Calculated properties

tetragonal Mn5CuGa4 in P4/mmm; r2SCAN meta-GGA; unit-cell volume: 140.5 Å³; number of atoms in the cell: 10
TlMg2OsO6 in R3; HSE06 hybrid DFT; cell volume (hexagonal axes, 30 atoms): 337.5 Å³; volume per atom: 11.25 Å³
rock-salt GaN in Fm-3m; PET-OMAD-S+D3(BJ) (machine-learned potential); volume of the unit cell (8 atoms): 73.88 Å³
trigonal MgNb2O6 in P-31m; HSE06 hybrid DFT; cell volume V: 104.3 Å³; number of atoms in the cell: 9
orthorhombic HfIr in Cmmm; r2SCAN meta-GGA; unit cell volume: 138.7 Å³; number of formula units Z: 4
tetragonal TiTa4Nb4 in I4/mmm; r2SCAN meta-GGA; cell volume (Z = 2): 322.6 Å³; volume per atom: 17.92 Å³
Nb3WTi2C6 in C2/m; SevenNet-0 (machine-learned potential); unit cell volume (Z = 2): 260.6 Å³
hexagonal Mo2ZnN in P63/mmc; MS0; unit cell volume (8 atoms): 99.72 Å³